Calculated properties

At the r²SCAN+rVV10 level, Rb2TcBrCl5 [I4mm] shows a calculated direct band gap of 2.08 eV.
According to r²SCAN+rVV10, RhCuSb6 [C2/m] has an enthalpy of formation of -0.14 eV per atom.
At the HSE06 hybrid DFT level, wolframite InTaO4 [P2/c] (under biaxial strain of -2% in the (010) plane) shows a calculated smallest direct gap of 5.572 eV and a median photon energy of the optical transitions of 9.952 eV.
According to r2SCAN meta-GGA, ordered SrMgGe0.5Si0.5 [P4mm] has a K0 of 45 GPa.